First-principles data

At the rev-vdW-DF2 level, LuCl3 [P63/m] shows a unit cell volume (8 atoms) of 187.0 Å³ and a volume per atom of 23.38 Å³.

According to r2SCAN, rock-salt TiN [Fm-3m] has a unit cell volume of 76.19 Å³ and a number of atoms in the cell of 8.

According to PBEsol, Pt2Zn4GaSi [P-62m] has a cell volume V of 363.2 Å³ and a number of formula units Z of 3.

At the PBE level, AlGa3 [Pm-3m] shows a conventional cell volume (4 atoms) of 73.27 Å³ and a volume per atom of 18.32 Å³.

At the PBE+U level, KCoGeO4 [Pna21] shows a unit cell volume of 460.3 Å³ and a number of formula units Z of 4.

At the PBEsol level, V12ReOs3 [Pm-3m] shows a unit cell volume (16 atoms) of 209.0 Å³ and a volume per atom of 13.06 Å³.

According to r2SCAN, Ti2Rh3Zn2 [C2/m] has a unit-cell volume of 202.3 Å³, a number of formula units Z of 2 and a volume per atom of 14.45 Å³.

At the PBEsol level, Ta2MoCd [Fm-3m] shows a cell volume V of 277.3 Å³ and a number of formula units Z of 4.

At the PBE+D3(BJ) level, Nb3Cl8 [P-3m1] shows a cell volume (Z = 2) of 474.9 Å³.

According to PET-OMat-S+D3(BJ) (machine-learned potential), Al2B3N4P [Imm2] has a conventional cell volume (20 atoms) of 173.5 Å³.

At the vdW-DF-cx level, MgBe2N2 [P-3m1] shows a cell volume V of 38.35 Å³, a number of atoms in the cell of 5 and a volume per atom of 7.670 Å³.

According to PBEsol, RuAu7 [I4/mmm] has a unit cell volume of 265.2 Å³ and a number of formula units Z of 2.

At the vdW-DF3-opt2 level, NdPt2 [Fd-3m] shows a unit cell volume (24 atoms) of 465.1 Å³ and a volume per atom of 19.38 Å³.

At the r2SCAN+rVV10 level, CuCl2 [I-42d] shows a cell volume V (12 atoms) of 275.0 Å³.

At the r2SCAN level, La2Hf2O5S2 [I4/mmm] shows a unit cell volume of 390.9 Å³ and a number of atoms in the cell of 22.

According to PBEsol, Ba2BiTaO6 [R-3] has a volume of the unit cell (hexagonal axes, 30 atoms) of 466.3 Å³ and a volume per atom of 15.54 Å³.

At the r2SCAN level, umangite (Cu3Se2) shows a unit cell volume (Z = 2) of 173.4 Å³ and a volume per atom of 17.34 Å³.

At the WC level, Ti2AlB [P63/mmc] shows a cell volume V of 118.4 Å³, a number of atoms in the cell of 8 and a volume per atom of 14.80 Å³.

According to r2SCAN+rVV10, K3PaSe4 [Cmmm] has a unit-cell volume of 504.2 Å³ and a number of formula units Z of 2.

According to r2SCAN+rVV10, RbAsS6 [Pc] has a volume of the unit cell of 444.2 Å³, a number of atoms in the cell of 16 and a volume per atom of 27.76 Å³.

According to SevenNet-0 (machine-learned potential), Li2TaNbO6 [R3] has a unit-cell volume (hexagonal axes) of 329.7 Å³ and a number of atoms in the cell of 30.

According to TM, MgNiPdAl [I4/mmm] has a cell volume of 221.1 Å³ and a number of atoms in the cell of 16.

According to TM, Y4Ti3O12 [R-3] has a unit-cell volume (hexagonal axes) of 645.7 Å³ and a number of formula units Z of 3.

At the optB88-vdW level, Pd4Cu2InSn [Cmmm] shows a unit-cell volume (Z = 2) of 251.3 Å³ and a volume per atom of 15.70 Å³.

According to PBEsol, BaPtSi3 [I4mm] has a volume of the conventional unit cell of 193.4 Å³, a number of formula units Z of 2 and a volume per atom of 19.34 Å³.

According to PBEsol, HfFe5 [F-43m] has a volume of the unit cell (Z = 4) of 299.2 Å³.

According to AM05, YScAl2O6 [R32] has a cell volume V (hexagonal axes) of 294.4 Å³ and a number of atoms in the cell of 30.

According to r2SCAN, Y2HfPt4Ga3 [P-4m2] has a conventional cell volume (10 atoms) of 189.5 Å³ and a volume per atom of 18.95 Å³.

At the PBEsol level, Al2B4N3P3 [Cm] shows a unit-cell volume (24 atoms) of 309.5 Å³.

At the r2SCAN+D3(BJ) level, Mo2S3Se [Pm] shows a unit cell volume (6 atoms) of 110.8 Å³ and a volume per atom of 18.46 Å³.

At the r2SCAN level, Si(PO4)(OH) [C2/c] shows a unit cell volume (32 atoms) of 282.2 Å³.

According to r2SCAN+D3(BJ), InGaAl2O6 [R3m] has a unit cell volume (hexagonal axes, 30 atoms) of 306.5 Å³.